Computed values

Co6O7 (space group R-3m) by r2SCAN+U+rVV10 → unit cell volume (hexagonal axes, Z = 3) 367.8 Å³